Simulation summary

| compound | symmetry | method | phonon entropy S_ph(50 K) [J/(mol K)] | phonon entropy S_ph(100 K) [J/(mol K)] | phonon entropy S_ph(200 K) [J/(mol K)] | phonon entropy S_ph(298 K) [J/(mol K)] | phonon entropy S_ph(600 K) [J/(mol K)] | phonon entropy S_ph(1000 K) [J/(mol K)] |
|---|---|---|---|---|---|---|---|---|
| Cu2FeSnS4 | I-42m | r2SCAN | 30.4 | 85.6 | 182.4 | 251.2 | 384.0 | 484.8 |
| MoSeS | P-6m2, No. 187 | r2SCAN+rVV10 | 4.8 | 18.6 | 49.5 | 74.1 | 122.7 | 160.2 |